Computed values

We ran rev-vdW-DF2 on orthorhombic Ge3Se2S (space group Amm2, #38) and found that its average volume per atom is 23.1 Å³ per atom.
We ran r²SCAN+rVV10 on trigonal FeZrI6 (space group P-31c, #163) and found that its maximum local magnetic moment is 3.53 Bohr magnetons, its saturation magnetisation μ_0M_s is 0.00 T and its energy change from FM to the most stable non-FM ordering is -2 meV per magnetic atom.
We ran r²SCAN+rVV10 on HgIn2S4 (space group Fd-3m) and found that its B0 is 76 GPa.
When CoPtO3 (space group Cmmm) is calculated with WC (remark: doubtful: it includes the strain energy of another functional's geometry), the E_f is -0.74 eV/atom.
We ran SG4 on BaInN (space group P4/nmm) and found that its average volume per atom is 23.0 Å³ per atom.
When SrPtSi (space group P213) is calculated with DFT (r2SCAN) (remark: metallic, and in good metals electrons carry most of the heat), the carrier thermal conductivity at 300 K according to the Wiedemann–Franz law is 32 W/(m K), the B/G is 2.92, the speed of longitudinal sound waves is 4.13 km s⁻¹, the shear wave velocity is 2.00 km s⁻¹, the mean sound velocity vm is 2.25 km s⁻¹, the θ_Debye is 235 K and the κL,min is 0.56 W/(m K).
When Y3Pd3Zn8 (space group Immm) is calculated with DFT (r2SCAN), the E_f is -0.56 eV/atom.
When orthorhombic ZnBeTe2 (space group Pna21, #33) is calculated with HSE06+D3, the calculated minimum direct energy gap is 2.66 eV, the calculated band gap with SOC is 2.34 eV, the crystal density is 5.66 g cm⁻³ and the E_hull (compound itself excluded from the hull) is 13 meV atom⁻¹.
We ran r²SCAN+rVV10 on the trigonal CuAlS2 (01-11) surface (space group P3m1, #156) and found that its γ_surf is 0.55 J/m2.
When monoclinic NiPSe (space group P21/c, #14) is calculated with hybrid DFT (HSE06), the calculated bandgap is 0.00 eV.
We ran hybrid DFT (HSE06) on monoclinic TlFeF4 (space group C2/c, #15) and found that its calculated minimum direct energy gap is 3.65 eV and its calculated band gap with SOC is 3.63 eV.
We ran DFT (r2SCAN) on PbFCl-type SrClF and found that its energy offset between the first and second valence bands is 0.00 eV.